Formula  Space group  Functional  Elongation of the Wulff polyhedron  Flatness of the equilibrium crystal shape  Wulff-averaged surface energy [J m-2]  E_form (5 nm NP) [eV/atom]
BaPr2PdO5  P4/mbm  r2SCAN meta-GGA  1  1.131  1.32  -2.662